Computed values

1. Fe$_{5}$Co$_{2}$ in C2/m: r²SCAN number of 3d electrons per iron atom in filled states 6.8, E$_{F}$-referenced center of mass of the occupied Fe 3d partial DOS -2.59 eV, number of 3d electrons per cobalt atom in filled states 7.7, E$_{F}$-referenced center of mass of the occupied Co 3d partial DOS -2.82 eV